Calculated properties

[GGA-PBE] BeZnS2 (P-4m2), -3.6% uniaxial strain along [001], other dimensions held: effective mass of electrons = 0.52 m_e